Calculated properties

Crystal & Space group & Theory & m*_DOS (electrons) [mₑ] & CB effective density of states at 300 K [per cm³] & gap to the next-higher conduction band [eV] & Hole eff. mass [mₑ] & Valence-band density-of-states effective mass [mₑ] & Effective valence band density of states (300 K) [per cm³] \\
\hline
Ba2Sr3CaS6 & C2/m, No. 12 & r²SCAN+rVV10 & 0.93 & 2.2e+19 & 0.59 & 0.96 & 2.1 & 7.6e+19 \\